Simulation summary

r²SCAN predicts that CoErB in P4/nmm, #129 has a unit-cell volume (Z = 2) of 90.96 Å³.
r²SCAN predicts that In$_6$Ir$_4$Sr in I$\bar{4}$2m, #121 has a unit-cell volume of 486.2 Å³, a number of formula units Z of 2 and a volume per atom of 22.10 Å³.
PET-OMat-S (machine-learned potential) gives Sb$_5$AlN$_3$P$_3$ in P3m1, #156 a unit-cell volume of 305.2 Å³, a number of atoms in the cell of 12 and a volume per atom of 25.44 Å³.
DFT-LDA predicts that PtV$_2$Si$_2$ in Immm, #71 has a unit-cell volume (Z = 2) of 133.8 Å³.